Simulation summary

According to DFT (r2SCAN), CaMg6In2 [P4/mmm] has an optical reflectivity R at 450 nm of 78 %, an optical reflectivity R at 550 nm of 76 %, an optical reflectivity R at 633 nm of 79 % and an optical reflectivity R at 650 nm of 78 %.
At the DFT (r2SCAN) level, LaGe5 [Immm] shows an optical reflectivity R at 450 nm of 65 %, an optical reflectivity R at 550 nm of 67 %, an optical reflectivity R at 633 nm of 66 % and an optical reflectivity R at 650 nm of 66 %.
At the DFT (r2SCAN) level, BaSr2CaPt [P4/mmm] shows an optical reflectivity R at 450 nm of 28 %, an optical reflectivity R at 550 nm of 64 %, an optical reflectivity R at 633 nm of 67 % and an optical reflectivity R at 650 nm of 66 %.
At the DFT (r2SCAN) level, Sc4Ni2Cu3 [P-3m1] shows an optical reflectivity R at 450 nm of 43 %, an optical reflectivity R at 550 nm of 50 %, an optical reflectivity R at 633 nm of 53 % and an optical reflectivity R at 650 nm of 54 %.
According to DFT (r2SCAN), EuGa4 [I4/mmm] has an optical reflectivity R at 450 nm of 61 %, an optical reflectivity R at 550 nm of 58 %, an optical reflectivity R at 633 nm of 57 % and an optical reflectivity R at 650 nm of 57 %.
At the DFT (r2SCAN) level, La4Ga3 [R-3m] shows an optical reflectivity R at 450 nm of 60 %, an optical reflectivity R at 550 nm of 56 %, an optical reflectivity R at 633 nm of 57 % and an optical reflectivity R at 650 nm of 58 %.
According to DFT (r2SCAN), Y2CuZn [Fm-3m] has an optical reflectivity R at 450 nm of 37 %, an optical reflectivity R at 550 nm of 43 %, an optical reflectivity R at 633 nm of 47 % and an optical reflectivity R at 650 nm of 47 %.
At the DFT (r2SCAN) level, Y4Cu2ZnAl [R-3m] shows an optical reflectivity R at 450 nm of 42 %, an optical reflectivity R at 550 nm of 44 %, an optical reflectivity R at 633 nm of 47 % and an optical reflectivity R at 650 nm of 48 %.